orthorhombic Sr₂PdBi₃ (space group Pmm2)
functional: r²SCAN+rVV10
abs. cross section per particle volume (small sphere in water, 400–700 nm): 14 μm²/μm³
abs. cross section per particle volume (small sphere in water, 700–1350 nm): 7.9 μm²/μm³

orthorhombic Y₂Zn₃In₃ (space group Pmmm)
functional: r²SCAN
abs. cross section per particle volume (small sphere in water, 400–700 nm): 13 μm²/μm³
abs. cross section per particle volume (small sphere in water, 700–1350 nm): 3.9 μm²/μm³

BaCuAl2 (space group R3m)
functional: r²SCAN
abs. cross section per particle volume (small sphere in water, 400–700 nm): 18 μm²/μm³
abs. cross section per particle volume (small sphere in water, 700–1350 nm): 8.0 μm²/μm³

tetragonal MgFeP (space group P4/nmm)
functional: r²SCAN
abs. cross section per particle volume (small sphere in water, 400–700 nm): 11 μm²/μm³
abs. cross section per particle volume (small sphere in water, 700–1350 nm): 2.5 μm²/μm³

hexagonal Sc₃Ru₂PdSn₃ (space group P-62m)
functional: r²SCAN
abs. cross section per particle volume (small sphere in water, 400–700 nm): 12 μm²/μm³
abs. cross section per particle volume (small sphere in water, 700–1350 nm): 5.5 μm²/μm³

hexagonal Ta₂Co₃P (space group P6₃/mmc)
functional: r²SCAN
abs. cross section per particle volume (small sphere in water, 400–700 nm): 12 μm²/μm³
abs. cross section per particle volume (small sphere in water, 700–1350 nm): 3.8 μm²/μm³

orthorhombic Mg₅WIr₆ (space group Immm)
functional: r²SCAN
abs. cross section per particle volume (small sphere in water, 400–700 nm): 12 μm²/μm³
abs. cross section per particle volume (small sphere in water, 700–1350 nm): 5.3 μm²/μm³

monoclinic CaY₂Pd₄Ga₂ (space group C2/m)
functional: r²SCAN
abs. cross section per particle volume (small sphere in water, 400–700 nm): 29 μm²/μm³
abs. cross section per particle volume (small sphere in water, 700–1350 nm): 5.1 μm²/μm³

Sr2Mg3Au2 (space group C2/m)
functional: r²SCAN
abs. cross section per particle volume (small sphere in water, 400–700 nm): 26 μm²/μm³
abs. cross section per particle volume (small sphere in water, 700–1350 nm): 5.3 μm²/μm³

cubic LaRh₄Sn (space group F-43m)
functional: r²SCAN
abs. cross section per particle volume (small sphere in water, 400–700 nm): 16 μm²/μm³
abs. cross section per particle volume (small sphere in water, 700–1350 nm): 3.0 μm²/μm³

Sc7As2Te2 (space group Imm2)
functional: r²SCAN
abs. cross section per particle volume (small sphere in water, 400–700 nm): 16 μm²/μm³
abs. cross section per particle volume (small sphere in water, 700–1350 nm): 9.2 μm²/μm³

orthorhombic YNi₂Si (space group Pnma)
functional: r²SCAN
abs. cross section per particle volume (small sphere in water, 400–700 nm): 19 μm²/μm³
abs. cross section per particle volume (small sphere in water, 700–1350 nm): 4.0 μm²/μm³

orthorhombic Mo₃B (space group Cmcm)
functional: r²SCAN
abs. cross section per particle volume (small sphere in water, 400–700 nm): 9.0 μm²/μm³
abs. cross section per particle volume (small sphere in water, 700–1350 nm): 3.6 μm²/μm³

monoclinic Sc₅HfAs₆ (space group C2/m)
functional: r²SCAN
abs. cross section per particle volume (small sphere in water, 400–700 nm): 12 μm²/μm³
abs. cross section per particle volume (small sphere in water, 700–1350 nm): 5.7 μm²/μm³

tetragonal CoNi₄Al₅ (space group P4/mmm)
functional: r²SCAN
abs. cross section per particle volume (small sphere in water, 400–700 nm): 20 μm²/μm³
abs. cross section per particle volume (small sphere in water, 700–1350 nm): 9.1 μm²/μm³

monoclinic La₄SiPBr₂ (space group P2/m)
functional: r²SCAN+rVV10
abs. cross section per particle volume (small sphere in water, 400–700 nm): 15 μm²/μm³
abs. cross section per particle volume (small sphere in water, 700–1350 nm): 19 μm²/μm³